crystal  space group  theory  result
Mg$_7$Ga  I4/mmm, no. 139  r2SCAN  mean Bader basin volume V$_{Bader}$ of Mg 17.0 Å3; mean Bader basin volume V$_{Bader}$ of Ga 52.1 Å3
MgCoSnO4  Imma  r²SCAN+U  hole effective mass along the a axis 1.2 m_e; hole effective mass along the b axis 2.5 m_e
SrAgSn  Pnma, no. 62  r2SCAN  plasma frequency 3.30 eV; Fermi velocity v$_F$ (rms) 4.56 ×10⁵ m/s; λ × ρ$_0$ 22.1 ×10⁻¹⁶ Ω m²; minimum plasma energy ħω_p 2.50 eV; max. plasma freq. 4.07 eV; ρ$_{0λ}$ along the best axis 14.5 ×10⁻¹⁶ Ω m²
Sc$_5$GeS$_5$  C2/m, no. 12  r2SCAN  mean Bader effective charge Q$_B$ of Sc 1.74 e; mean Bader effective charge Q$_B$ of Ge -1.82 e; mean Bader effective charge Q$_B$ of S -1.37 e